Computed values

When Cu2GaAlSe2S2 (space group C2, no. 5) is calculated with r²SCAN, the calculated Kane energy EP of the lowest direct interband transition is 1.56 eV.